* MgGeZn2O4 (Pmm2): r²SCAN+rVV10 volume of the conventional unit cell 105.1 Å³, number of atoms in the cell 8